Computed values

At the DFT-r2SCAN level, LaCuS2 (P21/c) shows a unit cell volume of 332.0 Å³ and a number of formula units Z of 4. At the DFT-HSE06 level, Zn10Ti19O48 (C2) shows a unit cell volume of 1705 Å³ and a number of formula units Z of 2. At the DFT-r2SCAN level, La2SbI2 (P-3m1) shows a unit cell volume of 205.2 Å³, a number of atoms in the cell of 5 and a volume per atom of 41.05 Å³. According to rigid-ion Morse (force field), Zr2SrBaO6 (Amm2) (remark: doubtful) has a unit cell volume (20 atoms) of 291.5 Å³ and a volume per atom of 14.58 Å³. According to DFT-PBE, CaO·H2O (Pnma) has a unit cell volume (20 atoms) of 188.0 Å³. At the DFT-r2SCAN level, NiCo (Pmma) shows a unit cell volume (4 atoms) of 42.52 Å³. According to r2SCAN+U, TlCuPO4 (C2/c) has a unit cell volume of 838.3 Å³ and a number of atoms in the cell of 56. According to DFT-r2SCAN, monoclinic Ag2Te has a unit cell volume of 276.6 Å³ and a number of atoms in the cell of 12. According to MACE-MPA-0 (machine-learned potential), Cu5Cr (Cmmm) (remark: not the ground state) has a unit cell volume of 150.7 Å³, a number of formula units Z of 2 and a volume per atom of 12.56 Å³. According to rigid-ion Morse (force field), Si2GeO6 (C2) has a unit cell volume of 247.3 Å³ and a number of formula units Z of 2. According to DFT-PBEsol, Co2Cu2Al3 (C2/m) has a unit cell volume (Z = 2) of 170.6 Å³. According to DFT-HSE06, TiMg2O4 (Pnma) has a unit cell volume of 313.0 Å³, a number of atoms in the cell of 28 and a volume per atom of 11.18 Å³. At the r2SCAN+rVV10 level, Ga3In13Sb22 (P3m1) shows a unit cell volume of 1251 Å³ and a number of formula units Z of 1. According to vdW-DF-C09, ZnSnSb2 (I-42d) has a unit cell volume (Z = 4) of 511.4 Å³ and a volume per atom of 31.96 Å³. At the DFT-r2SCAN level, V6Cr5Ru (Immm) shows a unit cell volume of 307.9 Å³ and a number of atoms in the cell of 24. At the r2SCAN+D3(BJ) level, BiSeCl (P21/m) shows a unit cell volume (Z = 2) of 179.8 Å³ and a volume per atom of 29.97 Å³. At the DFT-r2SCAN level, MgCsH3 (Pmmn) shows a unit cell volume of 519.6 Å³, a number of atoms in the cell of 30 and a volume per atom of 17.32 Å³. At the DFT-PBEsol level, Zn2Pt2LaBa (P-3m1) shows a unit cell volume (Z = 1) of 140.5 Å³. At the r2SCAN0 level, L12 Rh3Zr shows a unit cell volume (4 atoms) of 59.24 Å³. At the PET-OMat-S (machine-learned potential) level, SnPdNiAg (P3m1) shows a unit cell volume of 69.42 Å³ and a number of atoms in the cell of 4. At the DFT-PBEsol level, Ag2SiSeTe2 (Cmc21) shows a unit cell volume of 655.8 Å³ and a number of formula units Z of 4. According to DFT-r2SCAN, Ga5InNPSb4 (Pmm2) has a unit cell volume (12 atoms) of 295.0 Å³. At the DFT (LDA) level, BAs (P63/mmc) shows a unit cell volume of 70.22 Å³ and a number of atoms in the cell of 4. According to DFT-PBEsol, Ti7ZrSi8 (Pmmm) has a unit cell volume of 232.9 Å³ and a number of formula units Z of 1.